Formula & Symmetry & Case & Functional & Remark & Result \\
\hline
tetragonal BiIn₂S₄ & P4/nnc, No. 126 & at T = 600 K & r2SCAN+rVV10 & - & lattice thermal conductivity within one 100 nm grain (a) 0.78 W/(m K); lattice thermal conductivity within one 100 nm grain (b) 0.78 W/(m K); lattice thermal conductivity within one 100 nm grain (c) 1.3 W/(m K) \\
hexagonal Ta₂S₃ & P6₃22, No. 182 & - & r²SCAN & - & formation energy -1.22 eV per atom \\
orthorhombic AgInSeS & I2₁2₁2₁, No. 24 & - & r2SCAN+rVV10 & - & mean Bader charge (Ag) 0.38 e; mean Bader charge (In) 1.24 e; mean Bader charge (Se) -0.74 e; mean Bader charge (S) -0.88 e \\
Pm-3m SrTiO3(100) on F-43m CuI(100) & - & - & r2SCAN+rVV10 & - & work of separation 0.654 J/m²; shortest distance across 1.89 Å; interface dipole -2.79 eV \\
rhombohedral Ba₂BiTaO₆ & - & bismuth-site iridium, substituted fraction x = 1/4 & PBEsol & - & substitution energy 2.29 eV \\
monoclinic Na₂V(CO₃)(PO₄) & P2₁, No. 4 & - & r2SCAN+U & - & site moments (V) 1.54 μB \\
orthorhombic Ti₄Mn₃Cu & Pmmm, No. 47 & - & r²SCAN & - & density 6.01 g/cm³ \\
substitutional N at the Al(001)/Ge(001) interface, on the Ge site & - & 1.55·10¹⁴ at./cm² & r²SCAN & another sort of site lies lower; an idealized interface; this method failed its lab check & segregation energy (from the interior of Ge) -2.79 eV; shift of the electron barrier (doped less clean) 0.03 eV \\
tetragonal Ag₂MgGeO₄ & I4̄, No. 82 & - & r²SCAN & signs depend on the cell's orientation & second-harmonic coefficient (d14) -28.2 pm/V; second-harmonic coefficient (d31) 0.77 pm/V \\
triclinic barium tetraphosphate & P1̄, No. 2 & - & r2SCAN with spin–orbit coupling & - & valence spin splitting 0.00 meV; valence spin splitting coefficient α 0.00 eV Å; conduction spin splitting 0.00 meV; conduction spin splitting coefficient α 0.00 eV Å \\
orthorhombic Bi₂Se₂S & Immm, No. 71 & conduction-band electrons & r2SCAN with spin–orbit coupling & The undoped crystal's own electrons and holes change the coefficient by 10 μV/K or more up to 10¹⁸ per cm³ at 300 K, up to 10¹⁹ at 600 K and up to 10²⁰ at 900 K, and the second set's often at heavier doping and lower temperature too. Those values hang on the gap, and on giving electrons and holes the same relaxation time. r2SCAN usually makes a gap too narrow. HSE06 gives these bands a gap of 0.10 eV & Seebeck coefficient at 900 K (doping 1e+18 per cm³) -73 μV/K; Seebeck coefficient at 900 K (doping 1e+19 per cm³) -93 μV/K; Seebeck coefficient at 900 K (doping 1e+20 per cm³) -165 μV/K; Seebeck coefficient at 900 K (doping 1e+21 per cm³) -84 μV/K \\
cubic Cs₂KCrF₆ & Fm3̄m, No. 225 & - & r2SCAN+U & - & highest phonon frequency 560 cm-1; highest longitudinal phonon frequency at gamma 560 cm-1; mean phonon frequency 218 cm-1; Debye temperature of the mean phonon frequency 419 K; widest phonon gap 120 cm-1; zero point energy 40.6 meV/atom \\